In the lab, EuCl3·6H2O (P2/c) shows a heat capacity of 366.9 J/(mol K) for EuCl3(H2O)6 (298.15 K). According to r2SCAN+rVV10, EuCl3·6H2O (space group P2/c) has an isochoric heat capacity C<sub>V</sub> at T = 50 K of 73 J/(mol K), an isochoric heat capacity C<sub>V</sub> at T = 100 K of 154 J/(mol K), an isochoric heat capacity C<sub>V</sub> at T = 200 K of 257 J/(mol K), an isochoric heat capacity C<sub>V</sub> at T = 298 K of 315 J/(mol K), an isochoric heat capacity C<sub>V</sub> at T = 600 K of 389 J/(mol K) and an isochoric heat capacity C<sub>V</sub> at T = 1000 K of 438 J/(mol K).

At the r2SCAN level, orthorhombic Sc<sub>2</sub>InIrO<sub>8</sub> (space group Cmmm) shows an isochoric heat capacity C<sub>V</sub> at T = 50 K of 30 J/(mol K), an isochoric heat capacity C<sub>V</sub> at T = 100 K of 90 J/(mol K), an isochoric heat capacity C<sub>V</sub> at T = 200 K of 180 J/(mol K), an isochoric heat capacity C<sub>V</sub> at T = 298 K of 229 J/(mol K), an isochoric heat capacity C<sub>V</sub> at T = 600 K of 277 J/(mol K) and an isochoric heat capacity C<sub>V</sub> at T = 1000 K of 292 J/(mol K).

According to r2SCAN, hexagonal Zr<sub>3</sub>O (space group P6<sub>3</sub>22) has an isochoric heat capacity C<sub>V</sub> at T = 50 K of 19.2 J/(mol K), an isochoric heat capacity C<sub>V</sub> at T = 100 K of 50.8 J/(mol K), an isochoric heat capacity C<sub>V</sub> at T = 200 K of 78.8 J/(mol K), an isochoric heat capacity C<sub>V</sub> at T = 298 K of 88.8 J/(mol K), an isochoric heat capacity C<sub>V</sub> at T = 600 K of 96.8 J/(mol K) and an isochoric heat capacity C<sub>V</sub> at T = 1000 K of 98.8 J/(mol K).

At the r2SCAN+U level, CrZrO4 (space group P2/c) shows an isochoric heat capacity C<sub>V</sub> at T = 50 K of 8.4 J/(mol K), an isochoric heat capacity C<sub>V</sub> at T = 100 K of 34.2 J/(mol K), an isochoric heat capacity C<sub>V</sub> at T = 200 K of 82.2 J/(mol K), an isochoric heat capacity C<sub>V</sub> at T = 298 K of 109.2 J/(mol K), an isochoric heat capacity C<sub>V</sub> at T = 600 K of 137.4 J/(mol K) and an isochoric heat capacity C<sub>V</sub> at T = 1000 K of 144.6 J/(mol K).

At the r2SCAN+rVV10 level, Hg2ZnTe3 (space group Cc) shows an isochoric heat capacity C<sub>V</sub> at T = 50 K of 82.2 J/(mol K), an isochoric heat capacity C<sub>V</sub> at T = 100 K of 123.0 J/(mol K), an isochoric heat capacity C<sub>V</sub> at T = 200 K of 142.2 J/(mol K), an isochoric heat capacity C<sub>V</sub> at T = 298 K of 145.8 J/(mol K), an isochoric heat capacity C<sub>V</sub> at T = 600 K of 148.8 J/(mol K) and an isochoric heat capacity C<sub>V</sub> at T = 1000 K of 149.4 J/(mol K).

According to r2SCAN+U, triclinic MnIn(BO<sub>3</sub>)<sub>2</sub> (space group P-1) has an isochoric heat capacity C<sub>V</sub> at T = 50 K of 15 J/(mol K), an isochoric heat capacity C<sub>V</sub> at T = 100 K of 55 J/(mol K), an isochoric heat capacity C<sub>V</sub> at T = 200 K of 118 J/(mol K), an isochoric heat capacity C<sub>V</sub> at T = 298 K of 156 J/(mol K), an isochoric heat capacity C<sub>V</sub> at T = 600 K of 211 J/(mol K) and an isochoric heat capacity C<sub>V</sub> at T = 1000 K of 233 J/(mol K).

At the r2SCAN level, W2Co21B6 (space group Fm-3m) shows an isochoric heat capacity C<sub>V</sub> at T = 50 K of 75 J/(mol K), an isochoric heat capacity C<sub>V</sub> at T = 100 K of 278 J/(mol K), an isochoric heat capacity C<sub>V</sub> at T = 200 K of 510 J/(mol K), an isochoric heat capacity C<sub>V</sub> at T = 298 K of 603 J/(mol K), an isochoric heat capacity C<sub>V</sub> at T = 600 K of 690 J/(mol K) and an isochoric heat capacity C<sub>V</sub> at T = 1000 K of 710 J/(mol K).

At the r2SCAN level, trigonal NiCuSb<sub>2</sub> (space group P-3m1) shows an isochoric heat capacity C<sub>V</sub> at T = 50 K of 37.2 J/(mol K), an isochoric heat capacity C<sub>V</sub> at T = 100 K of 72.8 J/(mol K), an isochoric heat capacity C<sub>V</sub> at T = 200 K of 91.6 J/(mol K), an isochoric heat capacity C<sub>V</sub> at T = 298 K of 96.0 J/(mol K), an isochoric heat capacity C<sub>V</sub> at T = 600 K of 98.8 J/(mol K) and an isochoric heat capacity C<sub>V</sub> at T = 1000 K of 99.6 J/(mol K).

At the r2SCAN level, monoclinic Zr<sub>4</sub>Zn<sub>2</sub>O (space group C2/m) shows an isochoric heat capacity C<sub>V</sub> at T = 50 K of 44.8 J/(mol K), an isochoric heat capacity C<sub>V</sub> at T = 100 K of 104.3 J/(mol K), an isochoric heat capacity C<sub>V</sub> at T = 200 K of 147.7 J/(mol K), an isochoric heat capacity C<sub>V</sub> at T = 298 K of 161.0 J/(mol K), an isochoric heat capacity C<sub>V</sub> at T = 600 K of 170.8 J/(mol K) and an isochoric heat capacity C<sub>V</sub> at T = 1000 K of 173.6 J/(mol K).

According to r2SCAN, antiperovskite Ti<sub>3</sub>InN has an isochoric heat capacity C<sub>V</sub> at T = 50 K of 21.0 J/(mol K), an isochoric heat capacity C<sub>V</sub> at T = 100 K of 58.0 J/(mol K), an isochoric heat capacity C<sub>V</sub> at T = 200 K of 93.0 J/(mol K), an isochoric heat capacity C<sub>V</sub> at T = 298 K of 107.0 J/(mol K), an isochoric heat capacity C<sub>V</sub> at T = 600 K of 119.5 J/(mol K) and an isochoric heat capacity C<sub>V</sub> at T = 1000 K of 123.0 J/(mol K).

At the r2SCAN level, Al2WO6 (space group P-31m) shows an isochoric heat capacity C<sub>V</sub> at T = 50 K of 7.2 J/(mol K), an isochoric heat capacity C<sub>V</sub> at T = 100 K of 35.1 J/(mol K), an isochoric heat capacity C<sub>V</sub> at T = 200 K of 104.4 J/(mol K), an isochoric heat capacity C<sub>V</sub> at T = 298 K of 150.3 J/(mol K), an isochoric heat capacity C<sub>V</sub> at T = 600 K of 200.7 J/(mol K) and an isochoric heat capacity C<sub>V</sub> at T = 1000 K of 215.1 J/(mol K).

According to r2SCAN, rhombohedral Ba<sub>2</sub>CaC<sub>6</sub>O<sub>6</sub>N<sub>6</sub> (space group R-3) has an isochoric heat capacity C<sub>V</sub> at T = 50 K of 63 J/(mol K), an isochoric heat capacity C<sub>V</sub> at T = 100 K of 141 J/(mol K), an isochoric heat capacity C<sub>V</sub> at T = 200 K of 227 J/(mol K), an isochoric heat capacity C<sub>V</sub> at T = 298 K of 290 J/(mol K), an isochoric heat capacity C<sub>V</sub> at T = 600 K of 410 J/(mol K) and an isochoric heat capacity C<sub>V</sub> at T = 1000 K of 472 J/(mol K).

According to r2SCAN, cubic Mg<sub>4</sub>P<sub>6</sub>ON<sub>12</sub> (space group I-43m) has an isochoric heat capacity C<sub>V</sub> at T = 50 K of 16 J/(mol K), an isochoric heat capacity C<sub>V</sub> at T = 100 K of 85 J/(mol K), an isochoric heat capacity C<sub>V</sub> at T = 200 K of 225 J/(mol K), an isochoric heat capacity C<sub>V</sub> at T = 298 K of 327 J/(mol K), an isochoric heat capacity C<sub>V</sub> at T = 600 K of 478 J/(mol K) and an isochoric heat capacity C<sub>V</sub> at T = 1000 K of 534 J/(mol K).

At the r2SCAN level, orthorhombic Nb<sub>3</sub>B<sub>4</sub> (space group Immm) shows an isochoric heat capacity C<sub>V</sub> at T = 50 K of 7.0 J/(mol K), an isochoric heat capacity C<sub>V</sub> at T = 100 K of 36.4 J/(mol K), an isochoric heat capacity C<sub>V</sub> at T = 200 K of 88.2 J/(mol K), an isochoric heat capacity C<sub>V</sub> at T = 298 K of 121.1 J/(mol K), an isochoric heat capacity C<sub>V</sub> at T = 600 K of 157.5 J/(mol K) and an isochoric heat capacity C<sub>V</sub> at T = 1000 K of 168.0 J/(mol K).

At the r2SCAN+rVV10 level, Sn(SCN)2 (space group P-1) shows an isochoric heat capacity C<sub>V</sub> at T = 50 K of 48.3 J/(mol K), an isochoric heat capacity C<sub>V</sub> at T = 100 K of 82.6 J/(mol K), an isochoric heat capacity C<sub>V</sub> at T = 200 K of 114.8 J/(mol K), an isochoric heat capacity C<sub>V</sub> at T = 298 K of 130.9 J/(mol K), an isochoric heat capacity C<sub>V</sub> at T = 600 K of 151.9 J/(mol K) and an isochoric heat capacity C<sub>V</sub> at T = 1000 K of 162.4 J/(mol K).

According to r2SCAN, CsCl-type HfRu has an isochoric heat capacity C<sub>V</sub> at T = 50 K of 13.0 J/(mol K), an isochoric heat capacity C<sub>V</sub> at T = 100 K of 32.8 J/(mol K), an isochoric heat capacity C<sub>V</sub> at T = 200 K of 44.6 J/(mol K), an isochoric heat capacity C<sub>V</sub> at T = 298 K of 47.4 J/(mol K), an isochoric heat capacity C<sub>V</sub> at T = 600 K of 49.2 J/(mol K) and an isochoric heat capacity C<sub>V</sub> at T = 1000 K of 49.6 J/(mol K).

At the r2SCAN level, β′-Ni<sub>2</sub>TiAl shows an isochoric heat capacity C<sub>V</sub> at T = 50 K of 20.8 J/(mol K), an isochoric heat capacity C<sub>V</sub> at T = 100 K of 52.8 J/(mol K), an isochoric heat capacity C<sub>V</sub> at T = 200 K of 82.0 J/(mol K), an isochoric heat capacity C<sub>V</sub> at T = 298 K of 90.8 J/(mol K), an isochoric heat capacity C<sub>V</sub> at T = 600 K of 97.6 J/(mol K) and an isochoric heat capacity C<sub>V</sub> at T = 1000 K of 98.8 J/(mol K).

According to r2SCAN, orthorhombic Ca<sub>2</sub>PtO<sub>4</sub> (space group Pbam) has an isochoric heat capacity C<sub>V</sub> at T = 50 K of 16.1 J/(mol K), an isochoric heat capacity C<sub>V</sub> at T = 100 K of 49.7 J/(mol K), an isochoric heat capacity C<sub>V</sub> at T = 200 K of 106.4 J/(mol K), an isochoric heat capacity C<sub>V</sub> at T = 298 K of 135.8 J/(mol K), an isochoric heat capacity C<sub>V</sub> at T = 600 K of 163.1 J/(mol K) and an isochoric heat capacity C<sub>V</sub> at T = 1000 K of 170.1 J/(mol K).

At the r2SCAN+U level, tetragonal MnGa<sub>2</sub>O<sub>4</sub> (space group I-4) shows an isochoric heat capacity C<sub>V</sub> at T = 50 K of 23.8 J/(mol K), an isochoric heat capacity C<sub>V</sub> at T = 100 K of 57.4 J/(mol K), an isochoric heat capacity C<sub>V</sub> at T = 200 K of 104.3 J/(mol K), an isochoric heat capacity C<sub>V</sub> at T = 298 K of 131.6 J/(mol K), an isochoric heat capacity C<sub>V</sub> at T = 600 K of 161.0 J/(mol K) and an isochoric heat capacity C<sub>V</sub> at T = 1000 K of 169.4 J/(mol K).

In experiments on SnO2 (cassiterite, P42/mnm), the heat capacity is 52.59 J/(mol K) (298 K). According to r2SCAN, alpha-PbO2-type SnO<sub>2</sub> has an isochoric heat capacity C<sub>V</sub> at T = 50 K of 6.3 J/(mol K), an isochoric heat capacity C<sub>V</sub> at T = 100 K of 20.1 J/(mol K), an isochoric heat capacity C<sub>V</sub> at T = 200 K of 42.3 J/(mol K), an isochoric heat capacity C<sub>V</sub> at T = 298 K of 55.2 J/(mol K), an isochoric heat capacity C<sub>V</sub> at T = 600 K of 68.7 J/(mol K) and an isochoric heat capacity C<sub>V</sub> at T = 1000 K of 72.6 J/(mol K).

At the r2SCAN level, orthorhombic Nd<sub>2</sub>SiO<sub>4</sub>Se (space group Pbcm) shows an isochoric heat capacity C<sub>V</sub> at T = 50 K of 34.4 J/(mol K), an isochoric heat capacity C<sub>V</sub> at T = 100 K of 76.0 J/(mol K), an isochoric heat capacity C<sub>V</sub> at T = 200 K of 125.6 J/(mol K), an isochoric heat capacity C<sub>V</sub> at T = 298 K of 151.2 J/(mol K), an isochoric heat capacity C<sub>V</sub> at T = 600 K of 182.4 J/(mol K) and an isochoric heat capacity C<sub>V</sub> at T = 1000 K of 192.8 J/(mol K).

At the r2SCAN level, YCo(CN)6 (space group P63/mmc) shows an isochoric heat capacity C<sub>V</sub> at T = 50 K of 50 J/(mol K), an isochoric heat capacity C<sub>V</sub> at T = 100 K of 111 J/(mol K), an isochoric heat capacity C<sub>V</sub> at T = 200 K of 193 J/(mol K), an isochoric heat capacity C<sub>V</sub> at T = 298 K of 238 J/(mol K), an isochoric heat capacity C<sub>V</sub> at T = 600 K of 288 J/(mol K) and an isochoric heat capacity C<sub>V</sub> at T = 1000 K of 315 J/(mol K).

According to r2SCAN, monoclinic ordered CuAlTe<sub>0.5</sub>S<sub>1.5</sub> (space group C2) has an isochoric heat capacity C<sub>V</sub> at T = 50 K of 24.8 J/(mol K), an isochoric heat capacity C<sub>V</sub> at T = 100 K of 51.2 J/(mol K), an isochoric heat capacity C<sub>V</sub> at T = 200 K of 78.4 J/(mol K), an isochoric heat capacity C<sub>V</sub> at T = 298 K of 88.8 J/(mol K), an isochoric heat capacity C<sub>V</sub> at T = 600 K of 96.8 J/(mol K) and an isochoric heat capacity C<sub>V</sub> at T = 1000 K of 98.8 J/(mol K).

At the r2SCAN+rVV10 level, orthorhombic Cu<sub>3</sub>TaTe<sub>2</sub>Se<sub>2</sub> (space group Cmm2) shows an isochoric heat capacity C<sub>V</sub> at T = 50 K of 72.8 J/(mol K), an isochoric heat capacity C<sub>V</sub> at T = 100 K of 140.0 J/(mol K), an isochoric heat capacity C<sub>V</sub> at T = 200 K of 180.0 J/(mol K), an isochoric heat capacity C<sub>V</sub> at T = 298 K of 190.4 J/(mol K), an isochoric heat capacity C<sub>V</sub> at T = 600 K of 197.6 J/(mol K) and an isochoric heat capacity C<sub>V</sub> at T = 1000 K of 198.4 J/(mol K).